Calculated properties

La2Cu3ZnSn4 (P-4m2) / r2SCAN meta-GGA / conventional cell volume (Z = 1) 218.4 Å³ / volume per atom 21.84 Å³
Zr2PdGa (P4/mmm, No. 123) / r2SCAN meta-GGA / conventional cell volume 73.44 Å³ / number of formula units Z 1
Mo2Sn3Sb (Fmm2) / r2SCAN meta-GGA / conventional cell volume (24 atoms) 497.6 Å³ / volume per atom 20.73 Å³
LaWN2 (P4/mmm, No. 123) / PET-OMat-S (machine-learned potential) / unit cell volume (Z = 1) 57.95 Å³ / volume per atom 14.49 Å³